Simulation summary

According to r²SCAN+U, Ba2Cu(AsO4)2 in P-1 has a Néel transition temperature of 1.1 K, a mean-field critical temperature of 1.9 K, a Weiss temperature of -1.7 K, a magnon bandwidth W of 1.0 meV, a spin-wave velocity vsw (maximum) of 0.67 km s⁻¹ and a minimum spin-wave velocity of 0.30 km s⁻¹.
At the r2SCAN meta-GGA level, PtSc6O12 in R-3 shows a main component Vzz of the EFG tensor at Sc of -5.05 ×10²¹ V/m², an asymmetry parameter of the electric field gradient at Sc of 0.54, a Sc quadrupolar coupling constant CQ (absolute value) of 26.9 MHz and a highest Sc NQR frequency of 5.58 MHz.